Computed values

tetragonal Y$_{3}$Mg$_{4}$Ag (#123) was studied in r2SCAN, where its θ$_{CW}$ equals 61 K.
MnScInSe3 (P21/m) was studied in r2SCAN, where its θ$_{CW}$ equals -1100 K.
hexagonal RbNiI$_{3}$ (#194) was studied in r2SCAN+U+rVV10, where its θ$_{CW}$ equals -85 K.
SrNiP2O7 (P21/c) was studied in r2SCAN+U, where its θ$_{CW}$ equals -3.0 K.
LaFe2GeP (I4mm) was studied in r2SCAN, where its θ$_{CW}$ equals -658 K.
orthorhombic SrGdAl$_{3}$O$_{7}$ (#35) was studied in r2SCAN, where its θ$_{CW}$ equals -1.8 K.
Within r2SCAN, hexagonal Ti$_{6}$NiIn$_{2}$ (#189) is found to have a θ$_{CW}$ of -394 K.
Within r2SCAN, tetragonal MoMnAl$_{2}$ (#99) is found to have a θ$_{CW}$ of -57 K.
Within r2SCAN+U, hexagonal KFe(HPO$_{3}$)$_{2}$ (#186) is found to have a θ$_{CW}$ of -53 K.
tetragonal Sr$_{2}$MnNbO$_{6}$ (#87) was studied in r2SCAN+U, where its θ$_{CW}$ equals -41 K.
Within r2SCAN, Ag5Sc2F12 (C2/m) is found to have a θ$_{CW}$ of -8.4 K.
Within r2SCAN, cubic V$_{6}$FePt (#200) is found to have a θ$_{CW}$ of -137 K and a spin-wave bandwidth of 73 meV.
Within r2SCAN+U, orthorhombic AgCuSbO$_{4}$ (#74) is found to have a θ$_{CW}$ of 48 K.
tetragonal CoCrWO$_{6}$ (#102) was studied in r2SCAN+U, where its θ$_{CW}$ equals -14 K.
Within r2SCAN, trigonal AgRhAsO$_{6}$ (#163) is found to have a θ$_{CW}$ of 35 K.
hexagonal Au$_{2}$NbVS$_{4}$ (#187) was studied in r2SCAN (remark: The state that began with all its spins parallel has lost its moments, and lies 56 meV per spin above this order in r2SCAN, which is far less than parallel spins do in the model. So its spins don't follow the model, and none of these values can be relied on), where its θ$_{CW}$ equals -1440 K.